Computed values

compound & space group & system & expt. & functional & remark & result \\
\hline
Cd4ZnTe5 & R3m & Te on Cd's site, site 3a at 0 0 0.2 & - & HSE06 & further charges may be stable & (+2/+1) defect level above the top of the valence band 0.20 eV; (+2/+1) defect level below the bottom of the conduction band 1.37 eV; (+1/0) defect level above the top of the valence band 0.41 eV; (+1/0) defect level below the bottom of the conduction band 1.16 eV; (0/-2) defect level above the top of the valence band 1.28 eV; (0/-2) defect level below the bottom of the conduction band 0.29 eV \\
Pu2RbF7 & Cmmm, No. 65 & - & - & r2SCAN & has imaginary modes; without LO-TO splitting & ω_max(Γ) 481 1/cm \\
FeNb4P & P4/nbm, No. 125 & - & - & r2SCAN & - & modulus of elasticity in shear 118 GPa; modulus of elasticity in tension 295 GPa \\
ScK2P2S7 & P-1, No. 2 & - & - & r2SCAN+rVV10 shifted to the HSE06 gap & - & static refractive index n(0) 2.17; high-frequency dielectric constant 4.71; real part of the complex refractive index at 589 nm 2.27; Δn (long-wavelength limit) 0.119; birefringence Δn at 589 nm 0.141; V_d 15 \\
Sr2HfMoO6 & P21/c & - & - & r2SCAN+U & - & total magnetic moment per atom 0.00 μ_B/atom \\
amorphous Si:H (5 at.% H, mass density 2.381 g cm⁻³) & - & - & - & r2SCAN+rVV10 & a learned potential made the glass; this method failed its lab check; its conductivities tend to be low & vibrational thermal conductivity at 600 K in the Allen–Feldman model 0.836 W/mK \\
Ag3SnP7 & P21/m & neutral P vacancy, site 4f at 0.28 0.09 0.2, P-rich & - & r2SCAN & - & defect formation energy 1.72 eV \\
MgPb2N6C6O6 & R-3, No. 148 & - & - & PBEsol & doubtful: the cell isn't fully relaxed & lowest q = 0 optical phonon frequency ν_opt (minus sign if imaginary) 59.13 1/cm; relative permittivity ε_r (electronic contribution, averaged over directions) 4.512; n_∞ (orientational average) 2.124; birefringence (n_e − n_o) -0.459 \\
SmPS & Pnma, No. 62 & - & - & r2SCAN & - & average electron effective mass 0.33 m_e \\
YF3 & Cmcm, No. 63 & hole transport & - & HSE06+SOC & - & S (300 K, doping 1e+18 cm⁻³) 732 μV K⁻¹; S (300 K, doping 1e+19 cm⁻³) 534 μV K⁻¹; S (300 K, doping 1e+20 cm⁻³) 343 μV K⁻¹; S (300 K, doping 1e+21 cm⁻³) 182 μV K⁻¹ \\
TlHf2C & P6_3/mmc, No. 194 & +3% uniaxial strain parallel to [0001] & - & PBEsol & - & cell volume per atom 17.7 A^3/atom \\
AgAu5 & - & thin film exposing the (10-10) face, ~9 Å slab cut parallel to the {11-20} planes of the hexagonal parent structure & - & r2SCAN & - & DOS within ~0.2 eV of E_F 0.262 states/eV per atom \\
RhLa2P & Amm2, No. 38 & - & - & r2SCAN & - & N_5d(E_F) of La in states/(eV·La atom) 0.13; N_4f(E_F) of La in states/(eV·La atom) 0.026; N_4d(E_F) of Rh in states/(eV·Rh atom) 0.11; N_3p(E_F) of P in states/(eV·P atom) 0.073 \\
La5As4S & I4/mmm, No. 139 & - & - & r2SCAN+rVV10 & - & modulus of elasticity in shear 44.8 GPa; modulus of elasticity in tension 112 GPa; negative ratio of transverse to axial strain 0.25; ρ_calc 5.95 g/cc; hydrostatic bulk modulus 74.5 GPa; Ranganathan–Ostoja-Starzewski anisotropy index 0.97 \\
Au4PdMg5 & P4/mmm, No. 123 & - & - & r2SCAN & - & interband part of Im ε(ω) at a photon energy of 0.5 eV 55; interband part of Im ε(ω) at a photon energy of 0.75 eV 27; interband part of Im ε(ω) at a photon energy of 1 eV 25; interband part of Im ε(ω) at a photon energy of 1.25 eV 34; interband part of Im ε(ω) at a photon energy of 1.5 eV 22; interband part of Im ε(ω) at a photon energy of 2 eV 9.3 \\
Zr4Al3C6 & P63/mmc & neutral C vacancy, site 2a at 0 0 0, C-rich & - & r2SCAN & - & formation energy before relaxation 2.31 eV; ΔM_net 0.0 μB \\
Rb5Pu2O12 & P-1, No. 2 & - & - & r2SCAN & - & μ_0M 0.028 T \\
Ag2Sc & I4/mmm, No. 139 & - & a = 3.519, c = 8.992 Å (MoSi2 type) & r2SCAN & - & length of lattice vector c 8.925 angstrom \\
K2ZnCr4O14·2H2O & P-1, No. 2 & - & - & r2SCAN & - & K/μ 2.48; longitudinal sound velocity v_L 3.85 km/s; shear-wave speed c_s 1.97 km/s; average acoustic velocity 2.21 km/s; characteristic Debye temperature Θ 277 K; minimum phonon thermal conductivity 0.77 W/mK \\
YGa3 & P63/mmc & - & - & r2SCAN & - & N_4d(E_F) of Y in states/(eV·Y atom) 0.37; N_4s(E_F) of Ga in states/(eV·Ga atom) 0.029; N_4p(E_F) of Ga in states/(eV·Ga atom) 0.17 \\
ZnNi3 & Pm-3m, No. 221 & - & - & r2SCAN & - & lowest q = 0 optical phonon frequency ν_opt (minus sign if imaginary) 186.7 1/cm \\
perovskite RhEuO3 & - & - & - & r2SCAN & - & elastic stiffness constant C11 303 GPa; elastic stiffness constant C12 141 GPa; elastic stiffness constant C13 184 GPa; elastic stiffness constant C22 327 GPa; elastic stiffness constant C23 123 GPa; elastic stiffness constant C33 249 GPa \\
Ni10HoSi2 & P4/nmm, No. 129 & - & - & r2SCAN & - & volume-normalized absorption cross section of a small nanosphere in water (400–700 nm) 15 μm²/μm³; volume-normalized absorption cross section of a small nanosphere in water (700–1350 nm) 4.4 μm²/μm³ \\
K2SnCl4·H2O & Pnma & (001) surface, ending in half a plane of Cl over H (out of HO), Sn, O (out of HO), H, half a plane of Cl, 2 K, 2 Cl, 2 Cl, 2 K, 2 Cl, H, HO, Sn, Sn, HO, H, 2 Cl and 2 K & - & r2SCAN & - & displacement of surface chlorine atoms away from the middle of the slab -0.21 angstrom \\
Gd2CaTe4 & P2/m, No. 10 & - & - & r2SCAN+rVV10 & - & bulk modulus B_0 36 GPa \\
ZB GaAs & - & complex of a Be-for-Ga substitution and a Si-for-Ga substitution (Be_Ga–Si_Ga) & - & r2SCAN & - & E_b for (Be_Ga-Si_Ga)^{×} from Be_Ga′ + Si_Ga^{•} (positive = bound) 0.27 eV \\
Pt5Rh2Ni5 & C2/m, No. 12 & - & - & r2SCAN & - & elastic stiffness constant C44 133 GPa; elastic stiffness constant C55 113 GPa; elastic stiffness constant C66 131 GPa; elastic stiffness constant C15 0.2 GPa; elastic stiffness constant C25 6.8 GPa; elastic stiffness constant C35 -0.6 GPa \\
Cu2ZnGeS4(110) grown on Xe(110) & - & - & - & r2SCAN+rVV10 & - & ideal work of separation (W_sep) 0.195 J/m^2; shortest nearest-neighbour distance across the interface 3.10 angstrom; interface dipole Δ 0.597 eV \\
RhAcSbO & P4/nmm, No. 129 & - & - & r2SCAN & - & N_6d(E_F) of Ac in states/(eV·Ac atom) 0.14; N_5f(E_F) of Ac in states/(eV·Ac atom) 0.054; N_4d(E_F) of Rh in states/(eV·Rh atom) 0.62; N_5s(E_F) of Sb in states/(eV·Sb atom) 0.006; N_5p(E_F) of Sb in states/(eV·Sb atom) 0.38; N_2p(E_F) of O in states/(eV·O atom) 0.033 \\
Sn2Mn & I4/mcm, No. 140 & - & a = 6.66, c = 5.44 Å (CuAl2 type, X-ray diffraction) & r2SCAN & doubtful: the k-mesh, or the interpolation on it, may be too coarse & length of lattice vector c 5.497 angstrom; ρ_calc 7.720 g/cc; avg. NN distance r_NN 2.833 angstrom; average nearest-neighbor distance around Mn (CN = 10) 2.850 angstrom \\
Zn4Ag2Ca3 & C2/m, No. 12 & - & - & r2SCAN & - & unscreened intraband plasma energy 5.49 eV; minimum unscreened plasma energy over polarizations 4.93 eV; lowest-energy plasmon 11.01 eV; plasmonic FOM (−Re ε/Im ε) at 633 nm 1.8; α_s (opaque sample) 23 %; visible light transmittance of a 10 nm film 45 % \\
C5H6N2S & C2/c, No. 15 & - & - & r2SCAN+rVV10 & - & formation energy relative to the convex hull 157 meV per atom; atomisation energy per atom 4.73 eV/atom; ρ_calc 1.50 g/cc \\